Simulation summary

Fr2TeCl6 (Fm-3m) by r²SCAN => volume of the unit cell (Z = 4) 1219 Å³
In2Ga2Sn5S16 (P-3m1) by HSE06+D3 => cell volume V 541.5 Å³, number of formula units Z 1
KYZr2O6 (potassium yttrium zirconium oxide) (Amm2) by SevenNet-0 (machine-learned potential) => unit cell volume 293.6 Å³, number of formula units Z 2, volume per atom 14.68 Å³
Al2PAs (P-4m2) by PET-OMAD-S+D3(BJ) (machine-learned potential) => cell volume 84.24 Å³, number of formula units Z 1, volume per atom 21.06 Å³
intermetallic NbMoRuNi (F-43m) by PBEsol => volume of the unit cell 226.5 Å³, number of formula units Z 4, volume per atom 14.15 Å³
CaPbTi2O6 (calcium lead titanium oxide) (Amm2) by MACE-MPA-0 (machine-learned potential) => unit-cell volume (20 atoms) 269.8 Å³, volume per atom 13.49 Å³
Mg4Au2P3 (magnesium gold phosphide) (R-3m) by r²SCAN => unit cell volume (hexagonal axes, 27 atoms) 557.5 Å³, volume per atom 20.65 Å³
GeBiSbTe4 (P21/m) by r2SCAN+rVV10 => cell volume (14 atoms) 447.8 Å³, volume per atom 31.99 Å³
zinc-blende CdTe (F-43m) by LDA => unit cell volume 260.8 Å³, number of formula units Z 4, volume per atom 32.59 Å³
ZrNi2Cu2Al8 (Fmmm) by r²SCAN => volume of the conventional unit cell (Z = 4) 732.7 Å³
intermetallic NaAu2Sn (P63/mmc) by r²SCAN => unit cell volume 169.8 Å³, number of formula units Z 2
Na2ZrCl6 (sodium zirconium chloride) (Pnnm) by r²SCAN => unit cell volume (Z = 2) 472.5 Å³
In2SnSe (Amm2) by PBEsol => volume of the unit cell (Z = 8) 1043 Å³
ZnBiCl (Cmcm) by LDA => conventional cell volume (12 atoms) 319.8 Å³
LiAlO2 (lithium aluminum oxide) (P63/mmc) by MS2 => volume of the conventional unit cell (Z = 2) 78.90 Å³, volume per atom 9.863 Å³
LaSc3Lu4S12 (lanthanum scandium lutetium sulfide) (Pm) by PET-OMAD-S (machine-learned potential) => conventional cell volume (Z = 1) 426.3 Å³
intermetallic La5Ag3 (P4/mmm) by r²SCAN => cell volume V (8 atoms) 239.4 Å³, volume per atom 29.93 Å³
Mg6GaSb (Pmm2) by PET-OMAD-S (machine-learned potential) => unit-cell volume 172.9 Å³, number of formula units Z 1
intermetallic TaRu4Al3 (P4/mmm) by AM05 => unit cell volume 110.1 Å³, number of formula units Z 1
Sc2S2Se (R-3m) by LDA => conventional cell volume (hexagonal axes, 15 atoms) 314.6 Å³
TiMoGe4 (C2/m) by HSE06 => unit cell volume (Z = 2) 183.4 Å³, volume per atom 15.29 Å³
intermetallic SrCaCu2Ga2 (P-3m1) by r²SCAN => conventional cell volume 132.3 Å³, number of atoms in the cell 6
GaVC2 (gallium vanadium carbide) (P63mc) by PBE => volume of the conventional unit cell (8 atoms) 97.48 Å³
GdHO (F-43m) by PBE => volume of the unit cell (12 atoms) 156.5 Å³